First-principles data

Crystal & Symmetry & Method & rms Fermi velocity √⟨v_F²⟩ [×10⁶ m/s] & Logarithmic moment ω_ln of the Eliashberg function [meV] & Coupling-weighted RMS phonon energy [meV] & Electron-phonon coupling constant λ times mean square phonon energy [meV²] & λ-weighted median phonon energy [meV] & ħω_max [meV] \\
\hline
orthorhombic Re4NdSi2 & Pnnm, no. 58 & PBEsol & 0.31 & 15 & 20 & 180 & 15 & 54 \\
A15 GaMo3 & - & r2SCAN & 0.49 & 23 & 25 & 260 & 23 & 37 \\